DFT results

Ni3Cu2Co2 (P-1) | DFT-PBEsol (remark: another spin order may be lower) | net moment: 4.90 μB/formula unit
PdNbSi (Pnma) | DFT-r2SCAN | magnetic moment: 0.00 μB/formula unit
ZnBaSbF (P4/nmm) | DFT-r2SCAN | total spin moment per formula unit: 0.00 μB
AlSi2P5 (Pmmn) | DFT-r2SCAN | total spin moment per formula unit: 0.00 μB
CrFeGe2 (Fm-3m) | DFT (LDA) (remark: another spin order may be lower) | net magnetic moment: 1.58 μB per formula unit
Cs3BO3 (Cmcm) | DFT-PBE | total spin moment: 0.00 μB/formula unit
Ni6PdCo2Fe3 (Pmm2) | DFT-HSE06 (remark: another spin order may be lower) | magnetic moment per formula unit: 18.41 μB
YRbTe2 (P63/mmc) | r2SCAN+rVV10 | net moment per formula unit: 0.00 μB
Sc2GeSe (R-3m) | DFT-r2SCAN | net magnetic moment: 0.00 μB/formula unit
MnRuBr6 (C2/m) | DFT (LDA) (remark: another spin order may be lower) | magnetic moment: 5.96 μB per formula unit
SrBa2I3Br3 (P-6) | r2SCAN+rVV10 | magnetic moment: 0.00 μB/formula unit
IrRuTiHf (F-43m) | DFT-r2SCAN | total spin moment per formula unit: 0.50 μB
IrOCl3 (P42/mnm) | r2SCAN+rVV10 | total spin moment: 0.00 μB per formula unit
Sc3CuSn3 (C2/m) | DFT-r2SCAN | net magnetic moment: 0.24 μB/formula unit
RbCsSi2 (C2/c) | r2SCAN+rVV10 | total magnetic moment per formula unit: 0.00 μB
Co3N2 (I4/mmm) | DFT-PBEsol (remark: another spin order may be lower) | total magnetic moment: 0.69 μB/formula unit